r2SCAN+U predicts that Zn$_{2}$MnP$_{2}$O$_{8}$ (space group P2$_{1}$/c, #14) (at 300 K) has a wavenumber below which vibrational modes carry 50% of the heat current of 52 1/cm and a wavenumber below which vibrational modes carry 90% of the heat current of 173 1/cm.

r2SCAN+U predicts that alpha-Ni2P2O7 (space group P21/c) (at 300 K) has a wavenumber below which vibrational modes carry 50% of the heat current of 64 1/cm and a wavenumber below which vibrational modes carry 90% of the heat current of 158 1/cm.

r²SCAN predicts that Ca$_{2}$BN$_{2}$H (space group Pnma, #62) (at 300 K) has a wavenumber below which vibrational modes carry 50% of the heat current of 79 1/cm and a wavenumber below which vibrational modes carry 90% of the heat current of 202 1/cm.

r2SCAN+U predicts that CrLaBaO$_{4}$ (space group I4mm, #107) (at 300 K) has a wavenumber below which vibrational modes carry 50% of the heat current of 53 1/cm and a wavenumber below which vibrational modes carry 90% of the heat current of 299 1/cm.